DFT results

When the praseodymium cobalt boride PrCo4B3 (P4/nbm) is calculated with DFT (PBE), the volume of the unit cell (16 atoms) is 182.9 Å³ and the volume per atom is 11.43 Å³.
We ran r2SCAN meta-GGA on the W-Rh compound WRh (Pm-3m) (remark: doubtful: the cell isn't fully relaxed) and found that its volume of the unit cell is 30.38 Å³ and its number of formula units Z is 1.
When Al2BiSbO8 (Immm) is calculated with r2SCAN meta-GGA, the volume of the unit cell (24 atoms) is 255.8 Å³.
We ran r2SCAN+rVV10 on CaSb2F12 (P-1) and found that its volume of the unit cell (Z = 1) is 212.7 Å³ and its volume per atom is 14.18 Å³.
We ran r2SCAN+D3(BJ) on the potassium sodium gold selenide KNaAu2Se2 (Amm2) and found that its volume of the unit cell is 317.0 Å³ and its number of atoms in the cell is 12.
We ran r2SCAN meta-GGA on the magnesium tin oxide Mg6SnO8 (Fm-3m) and found that its volume of the unit cell is 619.1 Å³, its number of atoms in the cell is 60 and its volume per atom is 10.32 Å³.
When the titanium beryllium silicide Ti3Be7Si2 (C2/m) is calculated with r2SCAN meta-GGA, the volume of the unit cell is 257.3 Å³ and the number of atoms in the cell is 24.
We ran DFT (PBE) on the strontium scandium bismuth oxide Sr2ScBiO6 (P4/mmm) and found that its volume of the unit cell is 147.5 Å³ and its number of formula units Z is 1.
When the tantalum vanadium palladium silicide TaVPd2Si4 (P4/mmm) is calculated with DFT-LDA, the volume of the unit cell is 107.5 Å³, the number of formula units Z is 1 and the volume per atom is 13.44 Å³.
We ran MACE-MPA-0+D3(BJ) (machine-learned potential) on the lithium tantalum niobium oxide Li2TaNbO6 (R3) and found that its volume of the unit cell (hexagonal axes) is 319.6 Å³, its number of atoms in the cell is 30 and its volume per atom is 10.65 Å³.
We ran HSE06 hybrid DFT on L10 PtV and found that its volume of the unit cell is 27.64 Å³, its number of atoms in the cell is 2 and its volume per atom is 13.82 Å³.
We ran GFN1-xTB (tight binding) on the tin lead silicide SnPbSi6 (R3m) and found that its volume of the unit cell (hexagonal axes, 24 atoms) is 590.9 Å³.